Computed values

crystal  space group  theory  result
LaPt3AuB  P6/mmm  r2SCAN meta-GGA  nearest neighbours (Pt–B) 2.20 Å; nearest neighbours (Pt–Au) 2.84 Å; nearest neighbours (La–Pt) 3.16 Å; nearest neighbours (La–Au) 3.21 Å
LiFrS  P4/nmm  r2SCAN+rVV10  nearest neighbours (Li–S) 2.54 Å; nearest neighbours (Fr–S) 3.49 Å
Tl2CsAtF2  P21/m  r2SCAN+rVV10  nearest neighbours (Tl–F) 2.42 Å; nearest neighbours (Cs–F) 2.90 Å; nearest neighbours (Tl–At) 3.49 Å
AlGaZnTi  Pmmm  r2SCAN meta-GGA  nearest neighbours (Ti–Ga) 2.75 Å; nearest neighbours (Zn–Al) 2.75 Å
Sn2TiO6  P42/mnm  r2SCAN meta-GGA  nearest neighbours (Ti–O) 1.97 Å; nearest neighbours (Sn–O) 2.06 Å
ScKCs2At6  Fm-3m  r2SCAN+rVV10  nearest neighbours (Sc–At) 2.96 Å; nearest neighbours (K–At) 3.33 Å; nearest neighbours (Cs–At) 4.45 Å
Ir2TiHfCa  I-4m2  r2SCAN meta-GGA  nearest neighbours (Ir–Ir) 2.59 Å; nearest neighbours (Hf–Ir) 2.61 Å; nearest neighbours (Ti–Ir) 2.61 Å; nearest neighbours (Ca–Ir) 3.33 Å
VMn3Ag3Se8  R-3m  r2SCAN meta-GGA  nearest neighbours (V–Se) 2.56 Å; nearest neighbours (Mn–Se) 2.59 Å; nearest neighbours (Ag–Se) 2.81 Å
InMgSr6  I4/mmm  r2SCAN meta-GGA  nearest neighbours (Sr–In) 3.56 Å; nearest neighbours (Sr–Mg) 3.56 Å; nearest neighbours (Sr–Sr) 3.99 Å
BaCuNpSe3  P21/m  r2SCAN+rVV10  nearest neighbours (Cu–Se) 2.46 Å; nearest neighbours (Np–Se) 2.88 Å; nearest neighbours (Ba–Se) 3.24 Å
Cs2LiSrBr5  Cmc21  r2SCAN+rVV10  nearest neighbours (Li–Br) 2.43 Å; nearest neighbours (Sr–Br) 2.97 Å; nearest neighbours (Cs–Br) 3.48 Å
Mg3Cd2O4(OH)2  P-3m1  r2SCAN+rVV10  nearest neighbours (O–H) 0.96 Å; nearest neighbours (Mg–O) 2.08 Å; nearest neighbours (Cd–O) 2.33 Å